Crystal  Space group  Functional  Net magnetic moment [μB/atom]
Se₄SiSn  I-4, No. 82  r2SCAN  0.00